r²SCAN gives SnInZr₄C₂ [P6̄m2] a ρa(300 K) of 16 uOhm cm and a ρc(300 K) of 44 uOhm cm.

r²SCAN gives Ga₆RhCa [P4/mmm] an optical absorption per unit volume of a small spherical particle in water between 400 and 700 nm of 15 μm²/μm³ and an optical absorption per unit volume of a small spherical particle in water between 700 and 1350 nm of 5.3 μm²/μm³.